Computed values

r²SCAN gives Ag2CuIn2 [I4/mmm] a unit-cell volume (Z = 2) of 190.0 Å³. r²SCAN gives Na2NiMnO4 [Imma] a unit-cell volume (Z = 4) of 314.9 Å³. MACE-MPA-0 (machine-learned potential) gives InSbO2 [R-3m] a unit-cell volume (hexagonal axes, Z = 3) of 197.9 Å³. LDA predicts that Cd2Hg2SeTe3 [Pm] has a unit-cell volume of 257.8 Å³ and a number of atoms in the cell of 8. PET-OMAD-S (machine-learned potential) predicts that YScPd2Ga2 [P-3m1] has a unit-cell volume of 108.9 Å³ and a number of atoms in the cell of 6. HSE06 gives Mg2ZnHgSe4 [Cm] a unit-cell volume of 419.6 Å³ and a number of formula units Z of 2. PET-OMat-S (machine-learned potential) gives TaNbTi4Mo2 [P-4m2] a unit-cell volume (8 atoms) of 135.0 Å³. r²SCAN predicts that Hf3GeO8 [P-1] has a unit-cell volume of 265.0 Å³ and a number of atoms in the cell of 24.